Compound	Symmetry	Case	Theory	Remark	Result	measured
Mg2ZnCdSe4	Cm	+1% biaxial strain in the (010) plane	SOGGA	-	calculated direct gap E<sub>g</sub>,dir 1.426 eV	-
Cu<sub>2</sub>ZnCdV<sub>2</sub>O<sub>8</sub>	C2/m, no. 12	+4.5% equibiaxial strain in (001)	GGA-PBEsol	-	calculated direct gap E<sub>g</sub>,dir 1.344 eV	-
Sr3Bi2Se6	R-3m	-1% uniaxial strain along [1-100]	HSE06+D3(BJ)	-	calculated direct gap E<sub>g</sub>,dir 1.307 eV	-
CdGaSbS	R3m	-	HSE06 hybrid DFT	-	calculated direct gap E<sub>g</sub>,dir 0.880 eV	-
CaRuO<sub>4</sub>	I4<sub>1</sub>/a, no. 88	+1% equibiaxial strain in (001)	r2SCAN0	-	calculated direct gap E<sub>g</sub>,dir 3.435 eV; largest single-site spin moment (m<sub>max</sub>) 1.189 μ_B	-
Ag<sub>2</sub>CaSnCl<sub>6</sub>	R3, no. 146	fixed Ag<sub>2</sub>PbSnCl<sub>6</sub> cell	GGA-PBEsol	-	calculated direct gap E<sub>g</sub>,dir 2.906 eV	-
Pb<sub>3</sub>HgSTe<sub>3</sub>	Amm2, no. 38	-	PBEsol0	-	calculated direct gap E<sub>g</sub>,dir 1.609 eV	-
BaPdO3	C2/m	-	r2SCAN meta-GGA	-	calculated direct gap E<sub>g</sub>,dir 2.046 eV	-
Cu<sub>2</sub>SiO<sub>3</sub>	Cmc2<sub>1</sub>, no. 36	-1.6% equibiaxial strain in (100)	CAM-B3LYP	-	calculated direct gap E<sub>g</sub>,dir 6.102 eV	-
Ga3Al2BAs6	P3m1	+0.8% biaxial strain in the (0001) plane	HSE06 hybrid DFT	-	calculated direct gap E<sub>g</sub>,dir 0.634 eV; strain-induced change in total energy 1.487 meV atom⁻¹; mean biaxial stress (tension positive) 1.375 GPa	-
Cd<sub>3</sub>Hg<sub>2</sub>SSe<sub>4</sub>	R3m, no. 160	under uniaxial strain of -1% in the [0001] direction	HSE06 hybrid DFT	-	calculated direct gap E<sub>g</sub>,dir 0.604 eV	-
orthorhombic Ta<sub>3</sub>N<sub>5</sub>	-	+1% biaxial (100) strain at constant perpendicular cell length	GGA-PBEsol	-	calculated direct gap E<sub>g</sub>,dir 1.396 eV	-
BaSr<sub>2</sub>Zn<sub>3</sub>O<sub>6</sub>	C2, no. 5	3 GPa	r2SCAN meta-GGA	-	calculated direct gap E<sub>g</sub>,dir 2.875 eV	-
NaO	P6<sub>3</sub>/mmc, no. 194	-	GGA-PBEsol	-	calculated direct gap E<sub>g</sub>,dir 1.815 eV	-
C<sub>9</sub>H<sub>8</sub>ClNO<sub>3</sub>	P-1, no. 2	6 GPa	GW (G0W0 from r2SCAN)	-	calculated direct gap E<sub>g</sub>,dir 5.035 eV	-
Po<sub>3</sub>Bi<sub>2</sub>	-	2D sheet, bilayer, one layer rotated by 180°, Po over deeper-lying Po	HSE06+D3	-	calculated direct gap E<sub>g</sub>,dir 0.627 eV; binding energy per unit area between the two layers 0.314 J/m^2	-
AgBiOTe	P4/nmm, no. 129	[001]–[110] shear strain: +1.5%	HSE06 hybrid DFT	-	calculated direct gap E<sub>g</sub>,dir 0.967 eV; strain-induced change in total energy 0.283 meV atom⁻¹; shearing stress 0.328 GPa	-
CdGa2Te4	P-42m	-	HSE06 hybrid DFT	-	calculated direct gap E<sub>g</sub>,dir 1.380 eV; median of the energy distribution of optical transitions 4.673 eV	-
Cd5S3Se2	Imm2	-	r2SCAN+D4	-	calculated direct gap E<sub>g</sub>,dir 1.181 eV	-
MgCdHg<sub>4</sub>Te<sub>6</sub>	P3m1, no. 156	+0.5% equibiaxial strain in (0001)	MN15	-	calculated direct gap E<sub>g</sub>,dir 1.200 eV	-
rock-salt CdS	-	-1% equibiaxial strain in (001)	AM05	doubtful: the gap is so narrow that the bands may be crossed or inverted	calculated direct gap E<sub>g</sub>,dir 1.941 eV	unstrained CdS (P63mc): band gap 2.4 eV (295 K)
MgCd<sub>3</sub>STe<sub>3</sub>	Amm2, no. 38	-	r2SCAN meta-GGA	-	calculated direct gap E<sub>g</sub>,dir 1.052 eV	-
tetragonal SrZrO<sub>3</sub>	I4/mcm, no. 140	12 GPa	DD-r2SCANH	-	calculated direct gap E<sub>g</sub>,dir 6.301 eV	-
Ca<sub>4</sub>SSe<sub>3</sub>	P4/mmm, no. 123	-	HLE16	-	calculated direct gap E<sub>g</sub>,dir 3.044 eV	-